When ScEu4Ba in P4/mmm is calculated with PBEsol, the speed of sound (shear waves, polycrystal) is 1.361 km/s and the Debye temperature (elastic) is 134.1 K. We ran r²SCAN+SOC on Zr on the Hf site (next to 9 Au and 1 Pd) in Au3PdHf2 in P4mm (substituted fraction x = 1/8) (remark: doubtful: it includes the strain energy of another functional's geometry) and found that its substitutional energy is -0.03 eV.